DFT (r2SCAN) run on AlIn3Pd4 (space group P4/mmm) finished: average partial charge on palladium by Bader partitioning = -0.90 e, average partial charge on indium by Bader partitioning = 0.59 e, average partial charge on aluminum by Bader partitioning = 1.82 e
DFT (r2SCAN) run on CaO2Sr (space group I41/amd) finished: average partial charge on strontium by Bader partitioning = 1.52 e, average partial charge on calcium by Bader partitioning = 1.54 e, average partial charge on oxygen by Bader partitioning = -1.53 e
DFT (r2SCAN) run on As3CSc8Te4 (space group R-3m) finished: average partial charge on scandium by Bader partitioning = 1.63 e, average partial charge on carbon by Bader partitioning = -2.34 e, average partial charge on arsenic by Bader partitioning = -1.84 e, average partial charge on tellurium by Bader partitioning = -1.30 e
DFT (r2SCAN) run on HfPdSi (space group P21/m) finished: average partial charge on hafnium by Bader partitioning = 1.66 e, average partial charge on palladium by Bader partitioning = -0.97 e, average partial charge on silicon by Bader partitioning = -0.68 e
DFT (r2SCAN) run on Ca2Pd2In3 (space group C2/m) finished: average partial charge on calcium by Bader partitioning = 1.38 e, average partial charge on palladium by Bader partitioning = -1.16 e, average partial charge on indium by Bader partitioning = -0.15 e
DFT (r2SCAN) run on Fe4Ga9Y11 (space group Cmmm) finished: average partial charge on yttrium by Bader partitioning = 1.43 e, average partial charge on iron by Bader partitioning = -1.09 e, average partial charge on gallium by Bader partitioning = -1.26 e
r2SCAN+rVV10 run on Cl6HfInRb (space group P-31c) finished: average partial charge on rubidium by Bader partitioning = 0.89 e, average partial charge on indium by Bader partitioning = 0.85 e, average partial charge on hafnium by Bader partitioning = 2.50 e, average partial charge on chlorine by Bader partitioning = -0.71 e
DFT (r2SCAN) run on Fe2Ni3 (space group C2/m) finished: average partial charge on iron by Bader partitioning = 0.37 e, average partial charge on nickel by Bader partitioning = -0.25 e
r2SCAN+rVV10 run on Bi2PdRhSr (space group P21/m) finished: average partial charge on strontium by Bader partitioning = 1.42 e, average partial charge on rhodium by Bader partitioning = -0.81 e, average partial charge on palladium by Bader partitioning = -0.62 e, average partial charge on bismuth by Bader partitioning = 0.00 e
DFT (r2SCAN) run on Ag4Al3Ca2Zn (space group P-4m2) finished: average partial charge on calcium by Bader partitioning = 1.43 e, average partial charge on silver by Bader partitioning = -1.45 e, average partial charge on zinc by Bader partitioning = 0.00 e, average partial charge on aluminum by Bader partitioning = 0.98 e
DFT (r2SCAN) run on Ag2GeP2 (space group I-42d) finished: average partial charge on silver by Bader partitioning = 0.21 e, average partial charge on germanium by Bader partitioning = 0.79 e, average partial charge on phosphorus by Bader partitioning = -0.61 e
r2SCAN+rVV10 run on C12H10BrCuN6 (space group P-1) finished: average partial charge on copper by Bader partitioning = 0.73 e, average partial charge on carbon by Bader partitioning = 0.35 e, average partial charge on nitrogen by Bader partitioning = -0.97 e, average partial charge on hydrogen by Bader partitioning = 0.16 e, average partial charge on bromine by Bader partitioning = -0.70 e
DFT (r2SCAN) run on BaGe2Ir2 (space group Fddd) finished: average partial charge on barium by Bader partitioning = 1.34 e, average partial charge on iridium by Bader partitioning = -0.92 e, average partial charge on germanium by Bader partitioning = 0.25 e
r2SCAN+rVV10 run on Cs2Se (space group Pnma) finished: average partial charge on cesium by Bader partitioning = 0.73 e, average partial charge on selenium by Bader partitioning = -1.46 e
r2SCAN+U run on CoFeO5Y (space group P21/c) finished: average partial charge on yttrium by Bader partitioning = 2.28 e, average partial charge on cobalt by Bader partitioning = 1.69 e, average partial charge on iron by Bader partitioning = 1.89 e, average partial charge on oxygen by Bader partitioning = -1.17 e
DFT (r2SCAN) run on BaO7Os2Rb2 (space group I4/mmm) finished: average partial charge on rubidium by Bader partitioning = 0.86 e, average partial charge on barium by Bader partitioning = 1.59 e, average partial charge on osmium by Bader partitioning = 2.30 e, average partial charge on oxygen by Bader partitioning = -1.13 e
DFT (r2SCAN) run on CaPdF6 (space group R-3m) finished: average partial charge on calcium by Bader partitioning = 1.77 e, average partial charge on palladium by Bader partitioning = 1.89 e, average partial charge on fluorine by Bader partitioning = -0.61 e
DFT (r2SCAN) run on CuRh2Sn (space group P4/mmm) finished: average partial charge on rhodium by Bader partitioning = -0.52 e, average partial charge on copper by Bader partitioning = 0.22 e, average partial charge on tin by Bader partitioning = 0.82 e
r2SCAN+rVV10 run on Rb2Se4Si (space group C2/m) finished: average partial charge on rubidium by Bader partitioning = 0.82 e, average partial charge on silicon by Bader partitioning = 2.26 e, average partial charge on selenium by Bader partitioning = -0.98 e
DFT (r2SCAN) run on Au3Cu2Ti (space group P4/mmm) finished: average partial charge on titanium by Bader partitioning = 1.47 e, average partial charge on copper by Bader partitioning = 0.34 e, average partial charge on gold by Bader partitioning = -0.72 e
r2SCAN+rVV10 run on SSe2Y2 (space group C2/m) finished: average partial charge on yttrium by Bader partitioning = 1.98 e, average partial charge on selenium by Bader partitioning = -1.34 e, average partial charge on sulfur by Bader partitioning = -1.29 e
r2SCAN+rVV10 run on rocksalt AmSb finished: average partial charge on americium by Bader partitioning = 1.30 e, average partial charge on antimony by Bader partitioning = -1.30 e
DFT (r2SCAN) run on Mn4PtTi5 (space group P4/mmm) finished: average partial charge on titanium by Bader partitioning = 1.20 e, average partial charge on manganese by Bader partitioning = -1.11 e, average partial charge on platinum by Bader partitioning = -1.55 e
DFT (r2SCAN) run on Mg5Y (space group P6/mmm) finished: average partial charge on yttrium by Bader partitioning = 1.30 e, average partial charge on magnesium by Bader partitioning = 0.72 e